Simulation summary

strained cells' stresses (r2SCAN+U) predicts that rhombohedral AgCu$_3$O$_2$ (R-3m, No. 166) (temperature: 600, bands: hse06, carriers: holes, doping: 19) has a longitudinal modulus C$_L$ as entered in AMSET of 102 GPa. r2SCAN+rVV10 predicts that CdIBr (P3m1) has an energy separation ΔE to the next valence band of 0.00 eV. r²SCAN predicts that trigonal MgVTeO$_6$ (P-31c, No. 163) has a mean atomic volume of 11 Å3/atom. r2SCAN with HSE06 band edges predicts that a S-site vacancy in orthorhombic CuAlSeS (I2$_1$2$_1$2$_1$, No. 24) has a ZPL energy for hole capture by the -1 charge state of 1.93 eV, a reorganisation energy λ for hole capture by a centre of charge -1 of 0.23 eV, a ⟨ħω⟩ (h⁺ capture, initial q = -1) of 27 meV, a S (Huang–Rhys, lower bound) for h⁺ capture at q = -1 of 8.2, a ΔE$_b$ (classical, nonradiative hole capture, q = -1) of 3.21 eV and a peak photon energy emitted if hole capture by the -1 charge state is radiative of 1.70 eV. r2SCAN+rVV10 gives triclinic C$_{12}$H$_{14}$BrCuN$_2$ (P-1, No. 2) an electron m* at 22° relative to [11−1] of 2.6 m0, an electron m* at 19° relative to [1−10] of 4.4 m0 and an electron m* at 12° relative to [101] of 6.8 m0. RPA@PBEsol gives tetragonal TiCo$_2$Cu (P4/mmm, No. 123) (remark: doubtful: it includes the strain energy of another functional's geometry) a formation energy of -0.1 eV/atom. MS-B86bl predicts that a neutral Ta-site vacancy in orthorhombic Hf$_3$TaN$_4$ (Pmm2, No. 25) (32 atoms per supercell) has a density of states N(E) averaged over approximately E$_F$ ± 0.4 eV of 0.271 states/eV per atom. r2SCAN + spin-orbit coupling gives trigonal Ag$_2$ScTi$_2$S$_6$ (P-31m, No. 162) a magneto-crystalline anisotropy energy density K$_{MCA}$ of -0.026 MJ/m³ and a MAE of -0.017 meV per magnetic atom.